Simulation summary

| formula | space group | method | remark | total spin moment [μB per formula unit] |
|---|---|---|---|---|
| BaNi₂Mn₂O₈ | R-3 | r2SCAN meta-GGA | - | 0.00 |
| MoRu | Pm-3m | DFT (PBE) | another spin order may be lower | 0.60 |
| Ti8Mn4BeOs3 | Pm-3m | DFT (PBEsol) | another spin order may be lower | 1.07 |
| double perovskite NiMnSc₂O₆ | - | r2SCAN+U | - | 5.0 |
| BaAg₂VTeS₂Se | P1 | r2SCAN meta-GGA | another spin order may be lower | 1.00 |
| Ca2FeO4 | C2/m | r2SCAN+U | - | 0.00 |
| Sc2InS4 | Fd-3m | r2SCAN meta-GGA | - | 0.00 |
| Cu2MnAl-type Fe₂CrGa | - | DFT (PBEsol) | - | 1.0 |
| PbLa₂Ti₄O₁₂ | Amm2 | HSE06 hybrid DFT | - | 0.00 |
| Pb₄HfTi₃O₁₆ | P2/c | r2SCAN+rVV10 | - | 0.00 |
| SrMnBr6 | R-3 | r2SCAN+U+rVV10 | - | 3.00 |
| YMoW3Cu3O12 | R-3 | HSE06 hybrid DFT | - | 0.00 |